{"formula": "orthorhombic Sc2TiPd5", "sg": "Pbam", "xc": "r²SCAN", "mean Bader charge on scandium atoms [e]": 1.64, "mean Bader charge on titanium atoms [e]": 1.49, "mean Bader charge on palladium atoms [e]": -0.95}
{"formula": "triclinic RbZn2(HPO4)(PO4)", "sg": "P-1", "case": "(010)-oriented surface, outermost layer O, subsurface ZnO, from the bulk band edges", "xc": "r²SCAN", "surface ionisation energy [eV]": 6.82}
{"formula": "cubic BaMg2", "sg": "Fd-3m", "xc": "r²SCAN", "electron occupation of the 5p subshell per barium atom": 6.0, "mean energy of the filled barium 5p states measured from the Fermi level [eV]": -14.15}
{"formula": "rhombohedral Sc2SbSe", "sg": "R-3m", "xc": "GGA-PBEsol", "remark": "without LO-TO splitting", "highest optical phonon frequency at Γ [cm⁻¹]": 244}
{"formula": "orthorhombic La2Ni3", "sg": "Cmce", "xc": "r²SCAN", "dω/dP of the highest-frequency phonon [cm-1/GPa]": 6.9, "Gruneisen parameter of the highest phonon mode": 2.50, "lowest mode gamma of vibrations at 50 cm-1 or higher": -0.3, "incompressibility [GPa]": 84}
{"formula": "cubic Zn7Al", "sg": "Fm-3m", "xc": "r²SCAN", "E_form [eV/atom]": 0.04}
{"formula": "Zr4Al2CN", "sg": "P-3m1", "xc": "r²SCAN", "N(E_F) [per eV per atom]": 0.43}
{"formula": "tetragonal WPdPt14", "sg": "P4/mmm", "xc": "r²SCAN", "electron occupation of the 5d subshell per tungsten atom": 4.7, "mean energy of the filled tungsten 5d states measured from the Fermi level [eV]": -3.96, "electron occupation of the 4d subshell per palladium atom": 9.2, "mean energy of the filled palladium 4d states measured from the Fermi level [eV]": -2.88, "electron occupation of the 5d subshell per platinum atom": 8.9, "mean energy of the filled platinum 5d states measured from the Fermi level [eV]": -3.49}
{"formula": "orthorhombic Ho2NiSn6", "sg": "Cmmm", "xc": "r²SCAN", "elastic stiffness C11 [GPa]": 141, "elastic stiffness C12 [GPa]": 37.2, "elastic stiffness C13 [GPa]": 59.7, "elastic stiffness C22 [GPa]": 112, "elastic stiffness C23 [GPa]": 37.1, "elastic stiffness C33 [GPa]": 125}
{"formula": "Mg4Ti2O3N3", "sg": "P-3m1", "xc": "GGA-PBEsol", "incompressibility [GPa]": 196}
{"formula": "ferroelectric orthorhombic ZrO2", "case": "As interstitial, in the growth that favours it most", "xc": "r2SCAN with HSE06 band edges", "remark": "further charges may be stable", "E_form (E_F at midgap) [eV]": 6.01}
{"formula": "monoclinic AgIrF5", "sg": "C2/c", "xc": "r²SCAN", "elastic stiffness C11 [GPa]": 62.2, "elastic stiffness C12 [GPa]": 11.2, "elastic stiffness C13 [GPa]": 32.0, "elastic stiffness C22 [GPa]": 59.5, "elastic stiffness C23 [GPa]": -1.7, "elastic stiffness C33 [GPa]": 87.6}
{"formula": "Rh4Zn2GaSn", "sg": "P4/mmm", "xc": "r²SCAN", "incompressibility [GPa]": 200}
{"formula": "rhombohedral Nb2AuC", "sg": "R-3m", "xc": "GGA-PBEsol", "elastic stiffness c13 [GPa]": 151.8, "elastic stiffness c33 [GPa]": 350.8, "elastic stiffness c44 [GPa]": 81.38, "polarization-averaged intraband plasma energy [eV]": 4.918, "basal-plane Drude plasma energy ħω_p [eV]": 5.253, "c-axis Drude plasma frequency [eV]": 4.166}
{"formula": "monoclinic Ba2MgGa2P4", "sg": "C2/m", "case": "Ga vacancy, in the growth that favours it most", "xc": "r2SCAN with HSE06 band edges", "remark": "further charges may be stable", "formation energy (charge +1, Fermi level at VBM) [eV]": 0.80, "formation energy (charge -1, Fermi level at VBM) [eV]": 1.40, "formation energy (charge -3, Fermi level at VBM) [eV]": 3.18}
{"formula": "K4PdPtAs2", "sg": "C2/m", "xc": "r2SCAN+rVV10", "Pt-site μ_spin magnitude (incl. SOC) [μ_B]": 0.19, "total spin moment M_spin with spin–orbit coupling (SOC) [μB per formula unit]": 0.92}
{"formula": "orthorhombic Mg3AuSn", "sg": "Pmma", "xc": "r²SCAN", "worst-axis resistivity scaling figure of merit ρ_0 × λ [×10⁻¹⁶ Ω m²]": 18.9}
{"formula": "C28H46Ni", "sg": "P-1", "xc": "HSE", "calculated direct band gap [eV]": 4.25}
{"formula": "triclinic C14H18O12S2Zn(10-1)", "sg": "P-1", "case": "outermost layer O (out of CH2O2S), subsurface H2O (out of H4O), 2 H (out of H4O), CH2OS (out of CH2O2S) and C", "xc": "r2SCAN+rVV10", "E_surf [J/m2]": 0.27}
{"formula": "orthorhombic Al3NPAs", "sg": "Imm2", "case": "+1% uniaxial strain along [010]", "xc": "MVS", "calculated band gap [eV]": 1.27}
{"formula": "orthorhombic Ca3Pt2As3", "sg": "Cmcm", "xc": "r²SCAN", "Ca 3d projected DOS at the Fermi level (states/eV per Ca atom)": 0.13, "Pt 5d projected DOS at the Fermi level (states/eV per Pt atom)": 0.24, "As 4s projected DOS at the Fermi level (states/eV per As atom)": 0.008, "As 4p projected DOS at the Fermi level (states/eV per As atom)": 0.30}
{"formula": "cubic Sc12Fe6Bi", "sg": "Im-3", "xc": "r²SCAN", "Sc 3d projected DOS at the Fermi level (states/eV per Sc atom)": 0.85, "Fe 3d projected DOS at the Fermi level (states/eV per Fe atom)": 0.77, "Bi 6s projected DOS at the Fermi level (states/eV per Bi atom)": 0.010, "Bi 6p projected DOS at the Fermi level (states/eV per Bi atom)": 0.11}
{"formula": "trigonal CsSrUBr6", "sg": "P-31c", "xc": "r2SCAN+U shifted to the HSE06 gap", "ordinary refractive index at 589 nm": 1.71, "n_c(589 nm)": 1.69}
{"formula": "cubic Fe13Ge3", "sg": "Pm-3m", "case": "neutral Fe vacancy, site 8g at 0.25 0.25 0.25, Fe-rich", "xc": "r²SCAN", "formation enthalpy [eV]": 0.90}
{"formula": "tetragonal ordered Ga0.75Al0.25P", "sg": "I-42m", "case": "Ga self-interstitial", "xc": "r2SCAN with HSE06 band edges", "unpaired-spin count for q = +3": 0.00, "unpaired-spin count for q = +2": 1, "unpaired-spin count for q = +1": 0.00}
{"formula": "Mg5RhPt4", "sg": "P4/mmm", "xc": "r²SCAN", "mean atomic volume [A^3/atom]": 15.2}
{"formula": "K2BiNpO6", "sg": "Fm-3m", "xc": "r²SCAN", "energy above hull (E_hull) [meV atom⁻¹]": 36, "cohesive energy [eV/atom]": 4.74, "volumetric mass density [g/cm³]": 6.35, "formation energy with SOC [eV/atom]": -2.185}
{"formula": "Ni2B", "sg": "I4/mcm", "xc": "PBEsol+DMFT", "largest long-lived d-shell local moment in the paramagnetic state [μ_B]": 0.070, "maximum instantaneous local moment of a d shell [μ_B]": 1.039}
{"formula": "amorphous Sn0.51In0.49O1.75", "xc": "r2SCAN+rVV10", "remark": "a learned potential made the glass; this method failed its lab check; its conductivities tend to be low", "thermal conductivity (Allen-Feldman, 600 K) [W/mK]": 0.905}
{"formula": "rhombohedral Rh2IrIn4", "sg": "R-3m", "xc": "r²SCAN", "plasma frequency [eV]": 4.85, "root-mean-square Fermi velocity [×10⁵ m/s]": 5.95, "ρ_0λ product [×10⁻¹⁶ Ω m²]": 13.1, "lowest free-carrier plasma energy [eV]": 3.71, "maximum plasma energy ħω_p [eV]": 5.33, "electrical resistivity times electron mean free path (ρ·λ) for transport along the best axis [×10⁻¹⁶ Ω m²]": 10.5}
{"formula": "hexagonal BSe", "sg": "P6_3/mmc", "case": "no spin", "xc": "r2SCAN+rVV10", "volumetric mass density [g/cm³]": 4.59, "cohesive energy [eV/atom]": 4.71}
{"formula": "tetragonal FrAuSe2", "sg": "P4/mbm", "xc": "r2SCAN+rVV10", "electron density-of-states effective mass [m_0]": 2.0, "CB effective density of states at 300 K [cm^-3]": 7.4e+19, "energy offset of the second conduction band from the first [eV]": 0.00, "m_h [m_0]": 0.95, "hole DOS mass m_dh [m_0]": 1.6, "VB effective density of states at 300 K [cm^-3]": 5.1e+19}